| Crystal | Symmetry | Functional | Total magnetic moment per formula unit [μB] |
|---|---|---|---|
| Gd2CuO4 | I4/mmm | DFT (r2SCAN) | 0.00 |
| tetragonal Li₃Bi₂Te | P4/nmm, tetragonal | r2SCAN+rVV10 | 0.00 |
| orthorhombic SrGdAuSe₃ | Cmcm, orthorhombic | r2SCAN+rVV10 | 0.00 |
| CaCuN | P4/mmm | r2SCAN+rVV10 | 0.00 |
| Ca4Rh7Sb6 | Im-3m | DFT (r2SCAN) | 0.00 |
| Hf3TeO8 | P21/c | DFT (r2SCAN) | 0.00 |
| tetragonal LaAgOSe | P4/nmm, tetragonal | DFT (r2SCAN) | 0.00 |
| monoclinic Al₉Sb₇Te₃ | Cm, monoclinic | r2SCAN+rVV10 | 0.00 |
| hexagonal Fe₆GaGe | P6̄m2, hexagonal | WC | 12.97 |
| PbFe2O(PO4)2 | Pmc21 | r2SCAN+U | 0.00 |
| orthorhombic VCoP | Pnma, orthorhombic | DFT (r2SCAN) | 0.00 |
| cubic CeRh₃ | Pm3̄m, cubic | HSEsol | 0.00 |